{"formula": "NaFeO2", "sg": "Fd-3m, #227", "xc": "r²SCAN+U", "cell volume V [Å³]": 668.8, "number of atoms in the cell": 64}
{"formula": "BaZrTi2O7", "sg": "C2", "xc": "DFT-HSE06", "cell volume V [Å³]": 336.3, "number of formula units Z": 2}